DFT results

Compound, Space group, Theory, Unit-cell volume (Z = 4) [Å³]
Ga4O3 (gallium oxide), "Pnnm, #58", r²SCAN, 406.6